[HSE06 + spin-orbit coupling] Zn₀.₂₅Cd₀.₄₃₇₅Mg₀.₃₁₂₅Se/AlAsSb (Sb fraction 0.375) (substrate: InP(110)): valence band offset (first layer relative to the second layer) = -1.199 eV, calculated Eg(first layer) = 2.133 eV, calculated Eg(second layer) = 1.568 eV
[HSE06 + spin-orbit coupling] MgSSe (Se fraction 0.875)/InAlP (In fraction 0.875) (substrate: In₀.₈₇₅Al₀.₁₂₅P(110)): valence band offset (first layer relative to the second layer) = -1.377 eV, calculated Eg(first layer) = 3.589 eV, calculated Eg(second layer) = 1.665 eV
[a dielectric-dependent hybrid + spin-orbit coupling] KTa₀.₅Sb₀.₅O₃/PbHf₀.₅Ti₀.₅O₃ (substrate: La₀.₅Y₀.₅ScO₃(001)): valence band offset (first layer relative to the second layer) = -1.40 eV, calculated Eg(first layer) = 4.91 eV, calculated Eg(second layer) = 3.26 eV
[a dielectric-dependent hybrid + spin-orbit coupling] Y₀.₅Bi₀.₅ScO₃/Ba₀.₅Sr₀.₅TiO₃ (substrate: K₀.₅Ag₀.₅NbO₃(001)): valence band offset (first layer relative to the second layer) = 0.629 eV, calculated Eg(first layer) = 4.19 eV, calculated Eg(second layer) = 3.27 eV
[a dielectric-dependent hybrid + spin-orbit coupling] Ba₀.₅Pb₀.₅SnO₃/SrSnO₃ (substrate: BaTiO₃(001)): valence band offset (first layer relative to the second layer) = 0.854 eV, calculated Eg(first layer) = 3.15 eV, calculated Eg(second layer) = 4.50 eV
[HSE06 + spin-orbit coupling] AlGaN (Al fraction 0.125)/AlGaN (Al fraction 0.625) (substrate: GaN(0001)) (remark: this method failed a lab check: barrier for holes): valence band offset (first layer relative to the second layer) = 0.250 eV
[HSE06 + spin-orbit coupling] Ge/GaPSb (Sb fraction 0.25) (substrate: Ge(110)): valence band offset (first layer relative to the second layer) = 0.513 eV, calculated Eg(first layer) = 0.716 eV, calculated Eg(second layer) = 1.530 eV
[HSE06 + spin-orbit coupling] GaN/AlGaN (Al fraction 0.25) (substrate: GaN(0001)) (remark: this method failed a lab check: barrier for holes): valence band offset (first layer relative to the second layer) = 0.182 eV
[HSE06 + spin-orbit coupling] InP/CdSSe (Se fraction 0.1875) (substrate: InP(110)): valence band offset (first layer relative to the second layer) = 0.737 eV, calculated Eg(first layer) = 1.384 eV, calculated Eg(second layer) = 1.914 eV
[HSE06 + spin-orbit coupling] In₀.₁₂₅Ga₀.₈₇₅P₀.₃₇₅Sb₀.₆₂₅/AlAsSb (Sb fraction 0.4375) (substrate: InP(001)): valence band offset (first layer relative to the second layer) = 0.523 eV, calculated Eg(second layer) = 1.553 eV
[HSE06 + spin-orbit coupling] MgZnO (Mg fraction 0.3125)/CdZnO (Cd fraction 0.125) (substrate: In₀.₃₁₂₅Al₀.₆₈₇₅N(0001)) (remark: this method failed a lab check: barrier for holes): valence band offset (first layer relative to the second layer) = -0.316 eV
[a dielectric-dependent hybrid + spin-orbit coupling] Sr₀.₅Ca₀.₅TiO₃/AgNbO₃ (substrate: AgNbO₃(001)): valence band offset (first layer relative to the second layer) = -0.661 eV, calculated Eg(first layer) = 3.63 eV, calculated Eg(second layer) = 2.26 eV